Calculated properties

LDA predicts that Ga2S2Te [R-3m] has a volume of the unit cell (hexagonal axes) of 307.9 Å³ and a number of formula units Z of 3. PBE predicts that Tm2Hf2Mn4Si7 [I4/mmm] has a cell volume of 909.6 Å³ and a number of formula units Z of 4. r2SCAN gives orthorhombic TiCu<sub>2</sub>Zn<sub>2</sub> [#71] a volume of the conventional unit cell (10 atoms) of 135.2 Å³. PBEsol predicts that trigonal Pb<sub>5</sub>C<sub>4</sub>Ge [#156] has a cell volume (10 atoms) of 206.8 Å³ and a volume per atom of 20.68 Å³. PBE gives Rh2O3(II)-type Al<sub>2</sub>O<sub>3</sub> a unit cell volume (Z = 4) of 171.3 Å³. PBE gives tetragonal NpMn<sub>2</sub>Ge<sub>2</sub> [#139] a volume of the conventional unit cell (Z = 2) of 168.0 Å³. EAM (force field) predicts that orthorhombic Ag<sub>8</sub>CuNi [#65] has a conventional cell volume (20 atoms) of 323.8 Å³. r2SCAN gives Ta2Ag2C [R-3m] a unit cell volume (hexagonal axes, Z = 3) of 231.8 Å³. r2SCAN predicts that rhombohedral AlCrO<sub>3</sub> [#148] has a unit-cell volume (hexagonal axes, 30 atoms) of 272.4 Å³ and a volume per atom of 9.080 Å³. MACE-MPA-0 (machine-learned potential) gives Ba3ZrTi2O9 [P4mm] a conventional cell volume of 210.1 Å³ and a number of formula units Z of 1. PET-MAD-S 1.6 (machine-learned potential) predicts that sulvanite Cu<sub>3</sub>VS<sub>4</sub> has a unit-cell volume (8 atoms) of 157.5 Å³. r2SCAN gives CsPt(SO4)2 [P-1] a cell volume of 191.8 Å³ and a number of formula units Z of 1. MACE-MPA-0 (machine-learned potential) gives orthorhombic ordered Hf<sub>0.25</sub>Zr<sub>0.75</sub>Al<sub>3</sub> [#38] a unit cell volume of 547.5 Å³, a number of atoms in the cell of 32 and a volume per atom of 17.11 Å³. EAM (force field) predicts that rhombohedral NiAgAl<sub>2</sub> [#160] (remark: doubtful: it relaxed to a cell whose proportions differ from the given one's by over 8%) has a conventional cell volume (hexagonal axes) of 186.1 Å³ and a number of atoms in the cell of 12. SG4 predicts that hexagonal Hf<sub>3</sub>Ti<sub>3</sub>CoSeS [#174] has a unit cell volume (9 atoms) of 143.0 Å³. r2SCAN gives orthorhombic TmAgZn [#62] a conventional cell volume (12 atoms) of 239.0 Å³.